Calculated properties

orthorhombic IrSi was studied in MACE-MPA-0 (machine-learned potential), where its volume of the conventional unit cell (8 atoms) equals 115.2 Å³.
Lu$_4$Hf$_3$O$_{12}$ (space group P$\bar{1}$, #2) was studied in r2SCAN, where its conventional cell volume (38 atoms) equals 476.9 Å³.
Rh$_3$Se$_8$ (space group R$\bar{3}$, #148) was studied in PBE, where its unit cell volume (hexagonal axes, 33 atoms) equals 673.5 Å³.
PtCuAl$_3$ (space group I4mm, #107) was studied in PBE, where its cell volume V (Z = 2) equals 146.6 Å³ and its volume per atom equals 14.66 Å³.
Within optPBE-vdW, SiTe$_2$ (space group Ibam, #72) is found to have a unit-cell volume (12 atoms) of 438.2 Å³.
Mg$_2$Ni$_3$As (space group P6$_3$/mmc, #194) was studied in PET-OMat-S (machine-learned potential), where its unit-cell volume (Z = 2) equals 165.4 Å³.
CdInSbS (space group Cm, #8) was studied in PBEsol, where its cell volume V (Z = 2) equals 238.0 Å³ and its volume per atom equals 29.75 Å³.
Within r²SCAN+rVV10, Ga$_4$Sc$_3$AlO$_{12}$ (space group P1, #1) is found to have a unit cell volume of 223.7 Å³ and a number of atoms in the cell of 20.